DFT results

At the DFT-HSE06 level, ReBi<sub>3</sub>O<sub>8</sub> in Ia-3, #206 shows a calculated E<sub>g</sub>^dir of 2.17 eV, a calculated fundamental gap including spin–orbit effects of 2.00 eV, a theoretical density of 9.17 g/cm^3 and an energy above the convex hull of competing phases of 130 meV atom⁻¹.